DFT results

GGA-PBEsol gives Zn2Be2STe3 (space group P-4m2, No. 115) a minimum optical phonon frequency ω_min at the Γ point (imaginary modes negative) of 50.02 cm^-1. r²SCAN predicts that Ru5Ta (space group Cmmm, No. 65) has a minimum optical phonon frequency ω_min at the Γ point (imaginary modes negative) of 100.8 cm^-1. r²SCAN predicts that SnCdCuAgSeS3 (space group P1, No. 1) has a minimum optical phonon frequency ω_min at the Γ point (imaginary modes negative) of 42.69 cm^-1. r²SCAN gives Rh3Ca2As (space group R-3m, No. 166) a minimum optical phonon frequency ω_min at the Γ point (imaginary modes negative) of 91.60 cm^-1. SOGGA predicts that ZrLu3 (space group Pm-3m, No. 221) (on the lattice of Sc3Zr) has a minimum optical phonon frequency ω_min at the Γ point (imaginary modes negative) of 116.5 cm^-1. PET-OMAD-S (machine-learned potential) gives ZrGeO4 (space group I41/a) a minimum optical phonon frequency ω_min at the Γ point (imaginary modes negative) of 159.0 cm^-1. Tersoff (force field) gives β-cristobalite SiO2 (space group I-42d, No. 122) (+4.5% biaxial strain in the (110) plane) a minimum optical phonon frequency ω_min at the Γ point (imaginary modes negative) of 137.4 cm^-1. GGA-PBEsol predicts that VBaO2H (space group P4/mmm, No. 123) has a minimum optical phonon frequency ω_min at the Γ point (imaginary modes negative) of 165.1 cm^-1. GGA-PBEsol gives wurtzite BP (+1.6% uniaxial strain along [11-20], other dimensions held) a minimum optical phonon frequency ω_min at the Γ point (imaginary modes negative) of 208.3 cm^-1. HSE06+D3(BJ) gives Sn2HfS6 (space group R-3, No. 148) a minimum optical phonon frequency ω_min at the Γ point (imaginary modes negative) of 37.32 cm^-1. SevenNet-0 (machine-learned potential) predicts that LiPbCl3 (space group Pm) has a minimum optical phonon frequency ω_min at the Γ point (imaginary modes negative) of 51.53 cm^-1. r²SCAN predicts that chalcopyrite InAgS2 (space group I-42d, No. 122) has a minimum optical phonon frequency ω_min at the Γ point (imaginary modes negative) of 31.68 cm^-1. GGA-PBEsol gives YPdZn2Al (space group Imm2) a minimum optical phonon frequency ω_min at the Γ point (imaginary modes negative) of 103.1 cm^-1. SevenNet-0 (machine-learned potential) gives FeAs2 (space group Pnnm) a minimum optical phonon frequency ω_min at the Γ point (imaginary modes negative) of 87.61 cm^-1. r²SCAN+rVV10 gives rhombohedral graphite (C) (+2% uniaxial strain along [11-20], other dimensions held) a minimum optical phonon frequency ω_min at the Γ point (imaginary modes negative) of 880.8 cm^-1. r²SCAN predicts that Mg2SrH6 (space group P-31m, No. 162) (-2.25% biaxial strain in the (11-20) plane) has a minimum optical phonon frequency ω_min at the Γ point (imaginary modes negative) of 77.78 cm^-1.